First-principles data

[CHGNet 0.3.0+D3(BJ) (machine-learned potential)] CdCl2-type CdBr2: cell volume V (hexagonal axes) = 266.3 Å³, number of atoms in the cell = 9, volume per atom = 29.59 Å³
[GGA-PBE] Cd3S2Te [P-3m1, #164]: volume of the unit cell = 139.7 Å³, number of atoms in the cell = 6
[rSCAN] EuNiGe3 [I4mm, #107]: volume of the unit cell = 183.2 Å³, number of atoms in the cell = 10
[r2SCAN+SOC] ThNBr [P4/nmm, #129]: unit cell volume = 135.3 Å³, number of atoms in the cell = 6
[PET-OMAD-S (machine-learned potential)] Cu3NbTe4 [I-42m]: cell volume V = 422.9 Å³, number of atoms in the cell = 16
[EAM (force field)] Zr3Fe2Cu [P4/mmm]: unit-cell volume (Z = 1) = 94.94 Å³
[r2SCAN+rVV10] Ca2PbO4 [Pbam, #55]: cell volume = 191.1 Å³, number of formula units Z = 2
[MACE-MPA-0 (machine-learned potential)] MnIr3 [P-6m2, #187]: unit cell volume (Z = 1) = 55.19 Å³
[SevenNet-l3i5 (machine-learned potential)] Al [Fm-3m, #225]: cell volume V (4 atoms) = 65.87 Å³, volume per atom = 16.47 Å³
[r²SCAN] RuNiCu3Al5 [P4mm, #99]: unit cell volume (Z = 1) = 127.8 Å³
[GGA-PBE] ordered Hf0.5Ti0.5C [P4/mmm, #123]: volume of the conventional unit cell = 45.87 Å³, number of atoms in the cell = 4
[HSE] Ag3AsSe4 [Pmn2_1, #31]: unit cell volume (16 atoms) = 421.6 Å³
[GGA-PBE] Ni3Cu3Sn2 [Pmm2, #25]: unit cell volume = 109.5 Å³, number of formula units Z = 1
[r²SCAN] PdAsO4 [C2/c, #15]: unit-cell volume (24 atoms) = 356.6 Å³
[r2SCAN+D3(BJ)] IrOCl [P3m1, #156]: volume of the conventional unit cell (3 atoms) = 43.09 Å³
[BEEF-vdW] CaCu [Cmcm, #63]: conventional cell volume = 197.3 Å³, number of atoms in the cell = 8
[PET-OMat-S (machine-learned potential)] NbNi3 [Pmmn, #59]: cell volume V (Z = 2) = 98.88 Å³
[PET-OMat-S (machine-learned potential)] BaNiO3 [P6_3mc, #186]: unit cell volume (Z = 2) = 136.2 Å³
[GGA-PBEsol] Mo6PtAl [Pm-3]: cell volume (Z = 1) = 120.8 Å³
[vdW-DF2] Pt2TeSCl4 [P1]: conventional cell volume (Z = 1) = 213.8 Å³, volume per atom = 26.73 Å³
[optPBE-vdW] CaPt3B [P4mm, #99]: cell volume = 81.15 Å³, number of atoms in the cell = 5
[SCAN] lacunar spinel GaV4Se8 [F-43m, #216]: unit-cell volume = 1054 Å³, number of formula units Z = 4
[rMS-RPBEl] Tl2YbCl4 [I4/mmm, #139]: conventional cell volume (Z = 2) = 477.7 Å³
[r2SCANh] SrSnAs2 [I4/mcm, #140]: volume of the unit cell (16 atoms) = 419.4 Å³
[GGA-PBE] cubic BP: volume of the unit cell (8 atoms) = 94.27 Å³, volume per atom = 11.78 Å³
[r2SCAN+rVV10] CsSi2O3N [Imma, #74]: unit cell volume (Z = 4) = 429.0 Å³, volume per atom = 15.32 Å³
[GGA-PBEsol] MnNi2 [C2/m, #12]: unit cell volume = 64.52 Å³, number of formula units Z = 2
[r²SCAN] In5B6Se6 [P-1, #2]: unit cell volume (34 atoms) = 1034 Å³
[r2SCAN+rVV10] TlCaAl3Si5O16 [P-1]: volume of the conventional unit cell (52 atoms) = 693.7 Å³
[r²SCAN] Ni2RuSi3 [Pmm2, #25]: cell volume V (6 atoms) = 70.32 Å³
[GGA-PBEsol] C15 HfZn2 [Fd-3m, #227]: unit-cell volume = 378.4 Å³, number of atoms in the cell = 24
[r²SCAN] HfCu3Se3S [R3m]: volume of the unit cell (hexagonal axes) = 541.8 Å³, number of atoms in the cell = 24